First-principles data

With r2SCAN, we obtain for HgSbO₂I in P2₁/m a volume of the conventional unit cell (Z = 2) of 243.1 Å³.